Simulation summary

Q: What does LDA give for WMo3N4 in P-6m2?
A: The unit-cell volume is 78.03 Å³, the number of atoms in the cell is 8 and the volume per atom is 9.754 Å³.

Task: estimate the r2SCAN result for Sc2ZrGa in Cmcm.
Answer: unit cell volume 334.4 Å³ and number of formula units Z 4

Task: estimate the SevenNet-0 (machine-learned potential) result for Cd3Hg2SeTe4 in I-4m2.
Answer: unit cell volume 705.6 Å³ and number of formula units Z 2

Q: What does r2SCAN give for NaCl-type indium monotelluride?
A: The unit cell volume (8 atoms) is 241.5 Å³.